First-principles data

* NbTaCaO4 (space group Pma2, no. 28), temperature: 300, mass of: Nb, mass: 181.0: Boltzmann equation in PET-MAD, on a structure that the potential relaxed and DFT didn't, with Nb's mass set to 181 average κ_L at 300 K (MLIP, BTE, one element's mass modified) 29.05 W/mK, phonon thermal conductivity κ_ph in the best heat-conducting direction at 300 K with the mass of one atomic species altered (Boltzmann transport, machine learning interatomic potential) 39.01 W/mK, Boltzmann-transport lattice thermal conductivity κ_l along the poorest-conducting direction at 300 K from a machine-learned force field after mass substitution on one element 11.09 W/mK, ratio of maximum to minimum directional lattice thermal conductivity at 300 K from the Boltzmann transport equation with a machine learning potential and a modified atomic mass for one element 3.52, average isotopically pure lattice thermal conductivity at 300 K (BTE, machine-learning potential, atomic mass of one element changed) 29.28 W/mK, mean relative phonon linewidth at 300 K (BTE, machine-learning potential, one element's mass changed) 0.62 %